* NiPtCuIn (space group F-43m, cubic): r²SCAN ε<sub>2</sub> at 0.5 eV excluding the intraband (Drude) term 18, ε<sub>2</sub> at 0.75 eV excluding the intraband (Drude) term 14, ε<sub>2</sub> at 1 eV excluding the intraband (Drude) term 16, ε<sub>2</sub> at 1.25 eV excluding the intraband (Drude) term 13, ε<sub>2</sub> at 1.5 eV excluding the intraband (Drude) term 13, ε<sub>2</sub> at 2 eV excluding the intraband (Drude) term 14
* AgMoO<sub>2</sub>(PO<sub>4</sub>) (space group P2<sub>1</sub>/c, monoclinic), O self-interstitial (O<sub>i</sub>), at the allowed chemical potentials that minimize its formation energy: r2SCAN with HSE06 band edges defect formation enthalpy with the Fermi energy at midgap 2.05 eV
* HgSb<sub>2</sub>Te<sub>2</sub>Cl<sub>2</sub> (space group C2/m, monoclinic): PET-OMat-S (machine-learned potential) (remark: without LO-TO splitting) highest-frequency Γ mode without LO–TO splitting 175 cm⁻¹
* Tl<sub>3</sub>RuBr<sub>7</sub> (space group P1, triclinic), 99Ru Mössbauer resonance: r2SCAN+rVV10 Ru isomer shift relative to Ru metal -0.49 mm/s, quadrupolar coupling constant at the Ru nucleus 1.01 mm/s, principal component of the electric field gradient at the ruthenium site 13.1 ×10²¹ V/m², ruthenium electric field gradient (EFG) asymmetry parameter 0.08
* LaYInGa (space group P4mm, tetragonal): r²SCAN Ga 4p partial density of states at the Fermi level per eV per Ga atom 0.32
* Sc<sub>3</sub>Sb<sub>2</sub>Te (space group P6<sub>3</sub>/mmc, hexagonal): r2SCAN+rVV10 mean Bader atomic volume of scandium 12.2 Å3, mean Bader atomic volume of antimony 37.9 Å3, mean Bader atomic volume of tellurium 38.8 Å3
* Tl2Cu3RhF12 (space group C2/m): r²SCAN magnetic moment per atom 0.11 μB per atom
* ScZrPd (space group Cmcm, orthorhombic): r²SCAN enthalpy of formation -0.53 eV per atom
* Ru<sub>4</sub>B (space group P6<sub>3</sub>/mmc, hexagonal): r²SCAN enthalpy of formation -0.02 eV per atom
* YV<sub>2</sub>Ga<sub>4</sub> (space group I4/mmm, tetragonal): r2SCAN with spin–orbit coupling anisotropy constant K -0.27 MJ/m³, magnetic anisotropy ΔE -0.10 meV per magnetic atom
* LaYBiO2 (space group I4/mmm), random alloy: r²SCAN mixing energy 6.0 meV/atom, regular solution parameter Ω 0.060 eV per shared site, ρ 7.06 g cm⁻³, volume expansion relative to Vegard's rule 0.8 %
* NiSn(BO3)2 (space group R-3), at 600 K: r2SCAN+U phonon frequency below which 50% of the heat is carried for a grain size of 100 nm 111 cm⁻¹, phonon frequency below which 90% of the heat is carried for a grain size of 100 nm 281 cm⁻¹